We ran PBEsol+DMFT on RhPd4Zn5 in P4/mmm, no. 123 (+3% uniaxial strain along [001]) and found that its largest screened d-shell local moment in the paramagnetic phase is 0.030 μ_B, its max. d-shell μ_inst is 0.991 μ_B and its quasiparticle mass enhancement factor m*/mb is 1.016.
When TiAuAl in F-43m, no. 216 (on the lattice of HfAuAl) is calculated with PBEsol+DMFT, the largest screened d-shell local moment in the paramagnetic phase is 0.052 μ_B and the max. d-shell μ_inst is 1.650 μ_B.
When Ti3Sn in Pm-3n, no. 223 is calculated with PBEsol+DMFT, the largest screened d-shell local moment in the paramagnetic phase is 0.339 μ_B, the max. d-shell μ_inst is 1.694 μ_B and the quasiparticle mass enhancement factor m*/mb is 1.338.
We ran PBEsol+DMFT on La4Co3Zn in Pmm2, no. 25 (on the lattice of La4Pt3Zn) and found that its largest screened d-shell local moment in the paramagnetic phase is 0.402 μ_B, its max. d-shell μ_inst is 1.495 μ_B and its quasiparticle mass enhancement factor m*/mb is 1.433.